Simulation summary

r²SCAN run on BaSr4Ca (space group P4/mmm) finished: Ba quadrupolar asymmetry parameter η_Q = 0.00, Ca quadrupolar asymmetry parameter η_Q = 0.00
r²SCAN run on Rb4BiPa3O12 (space group Im-3m) finished: Pa quadrupolar asymmetry parameter η_Q = 0.00
r²SCAN run on cubic spinel Zn2GeO4 (space group Fd-3m) finished: O quadrupolar asymmetry parameter η_Q = 0.00, O quadrupolar coupling constant C_Q (absolute value) = 6.82 MHz, highest NQR transition frequency for O = 2.05 MHz
r²SCAN run on LiSr2(CN2)I3 (space group Fd-3m) finished: I quadrupolar asymmetry parameter η_Q = 0.70, I quadrupolar coupling constant C_Q (absolute value) = 59.0 MHz, highest NQR transition frequency for I = 16.4 MHz
r²SCAN+U run on TlFeOsO6 (space group P312) finished: Tl quadrupolar asymmetry parameter η_Q = 0.00, EFG V_zz (Fe) = 1.24 ×10²¹ V/m², Fe quadrupolar asymmetry parameter η_Q = 0.00, EFG V_zz (O) = 5.80 ×10²¹ V/m², O quadrupolar asymmetry parameter η_Q = 0.65
r²SCAN+rVV10 run on HgHfS2 (space group P3m1) finished: Hf quadrupolar asymmetry parameter η_Q = 0.00